Computed values

r²SCAN run on SrRuTeO6 (P312) finished: heat capacity Cv at 50 K = 30.6 J/(mol K), heat capacity Cv at 100 K = 72.0 J/(mol K), heat capacity Cv at 200 K = 134.1 J/(mol K), heat capacity Cv at 298 K = 170.1 J/(mol K), heat capacity Cv at 600 K = 207.9 J/(mol K), heat capacity Cv at 1000 K = 217.8 J/(mol K)
r²SCAN run on Li3SbS3 (Pna21, #33) finished: heat capacity Cv at 50 K = 36.4 J/(mol K), heat capacity Cv at 100 K = 83.3 J/(mol K), heat capacity Cv at 200 K = 136.5 J/(mol K), heat capacity Cv at 298 K = 154.7 J/(mol K), heat capacity Cv at 600 K = 169.4 J/(mol K), heat capacity Cv at 1000 K = 172.9 J/(mol K)
r2SCAN+rVV10 run on CuGa5Te8 (P-42m, #111) finished: heat capacity Cv at 50 K = 151 J/(mol K), heat capacity Cv at 100 K = 259 J/(mol K), heat capacity Cv at 200 K = 321 J/(mol K), heat capacity Cv at 298 K = 336 J/(mol K), heat capacity Cv at 600 K = 346 J/(mol K), heat capacity Cv at 1000 K = 349 J/(mol K)
r²SCAN run on Tl6TeO6 (R-3, #148) finished: heat capacity Cv at 50 K = 138 J/(mol K), heat capacity Cv at 100 K = 192 J/(mol K), heat capacity Cv at 200 K = 255 J/(mol K), heat capacity Cv at 298 K = 285 J/(mol K), heat capacity Cv at 600 K = 313 J/(mol K), heat capacity Cv at 1000 K = 320 J/(mol K)
r²SCAN run on CaMgSn (Pnma, #62) finished: heat capacity Cv at 50 K = 24.3 J/(mol K), heat capacity Cv at 100 K = 51.0 J/(mol K), heat capacity Cv at 200 K = 67.2 J/(mol K), heat capacity Cv at 298 K = 71.1 J/(mol K), heat capacity Cv at 600 K = 73.8 J/(mol K), heat capacity Cv at 1000 K = 74.4 J/(mol K)
r²SCAN run on BaSi6ON8 (Imm2, #44) finished: heat capacity Cv at 50 K = 27 J/(mol K), heat capacity Cv at 100 K = 70 J/(mol K), heat capacity Cv at 200 K = 160 J/(mol K), heat capacity Cv at 298 K = 229 J/(mol K), heat capacity Cv at 600 K = 333 J/(mol K), heat capacity Cv at 1000 K = 371 J/(mol K)
r²SCAN run on La2Ni2In (P4/mbm) finished: heat capacity Cv at 50 K = 73.0 J/(mol K), heat capacity Cv at 100 K = 107.5 J/(mol K), heat capacity Cv at 200 K = 120.0 J/(mol K), heat capacity Cv at 298 K = 122.5 J/(mol K), heat capacity Cv at 600 K = 124.0 J/(mol K), heat capacity Cv at 1000 K = 124.5 J/(mol K)
r2SCAN+U run on Ba4MnSb3O12 (Im-3m, #229) finished: heat capacity Cv at 50 K = 90 J/(mol K), heat capacity Cv at 100 K = 220 J/(mol K), heat capacity Cv at 200 K = 368 J/(mol K), heat capacity Cv at 298 K = 428 J/(mol K), heat capacity Cv at 600 K = 478 J/(mol K), heat capacity Cv at 1000 K = 492 J/(mol K)